Simulation summary

| Compound | Space group | Functional | Remark | Result | measured |
|---|---|---|---|---|---|
| Yb$_{2}$(CN$_{2}$)$_{3}$ | R$\bar{3}$c, no. 167 | r2SCAN | - | E$_{hull}$ 0.0 meV per atom; atomization energy per atom 5.80 eV/atom; mass per unit volume 4.56 g/cm^3; formation energy E$_{f}$ calculated with spin–orbit coupling (SOC) -0.763 eV/atom | - |
| Tm$_{2}$O$_{2}$S (thulium oxysulfide) | P$\bar{3}$m1, no. 164 | r2SCAN | 4f levels left out | E$_{hull}$ 0.0 meV per atom; mass per unit volume 8.61 g/cm^3 | density 8.59 g/cm³ (X-ray) |
| clinopyroxene CaMnGe$_{2}$O$_{6}$ | - | r²SCAN+U | - | E$_{hull}$ 0.0 meV per atom; mass per unit volume 4.50 g/cm^3 | - |
| LaUPu2O8 | Pmmm | r²SCAN+U | - | E$_{hull}$ 29 meV per atom; mass per unit volume 10.1 g/cm^3 | - |
| Cs$_{2}$SiSeS$_{2}$ | C2/m, no. 12 | r²SCAN+rVV10 | - | E$_{hull}$ 0.0 meV per atom; atomization energy per atom 3.84 eV/atom; mass per unit volume 3.60 g/cm^3 | - |
| MnGa2Cl8 | C2/m | r²SCAN+U+rVV10 | - | E$_{hull}$ 8 meV per atom; mass per unit volume 2.78 g/cm^3 | - |
| CsPuHCl6 | P1 | r²SCAN+rVV10 | - | E$_{hull}$ 61 meV per atom; atomization energy per atom 3.49 eV/atom; mass per unit volume 3.51 g/cm^3; formation energy E$_{f}$ calculated with spin–orbit coupling (SOC) -1.868 eV/atom | - |
| C30H40Br2O2S2 | P-1 | r²SCAN+rVV10 | - | E$_{hull}$ 132 meV per atom; atomization energy per atom 4.59 eV/atom; mass per unit volume 1.56 g/cm^3 | - |
| Li$_{4}$Ca(BO$_{3}$)$_{2}$ | Pnnm, no. 58 | r2SCAN | - | E$_{hull}$ 0.0 meV per atom; atomization energy per atom 5.54 eV/atom; mass per unit volume 2.40 g/cm^3 | - |
| MgV$_{4}$S$_{8}$ | R$\bar{3}$m, no. 166 | r2SCAN | - | E$_{hull}$ 57 meV per atom; atomization energy per atom 4.55 eV/atom; mass per unit volume 3.35 g/cm^3 | - |
| Cs6I3Br2F | C2/m | r²SCAN+rVV10 | - | E$_{hull}$ 74 meV per atom; atomization energy per atom 3.07 eV/atom; mass per unit volume 4.03 g/cm^3; formation energy E$_{f}$ calculated with spin–orbit coupling (SOC) -1.993 eV/atom | - |
| Rb$_{2}$Zn(SeO$_{4}$)$_{2}$·6H$_{2}$O | P2$_{1}$/c, no. 14 | r2SCAN | - | E$_{hull}$ 0.0 meV per atom; atomization energy per atom 3.62 eV/atom; mass per unit volume 2.91 g/cm^3 | - |